DFT results

Ta2W (#139) by DFT (r2SCAN) -> total magnetic moment 0.00 μB/formula unit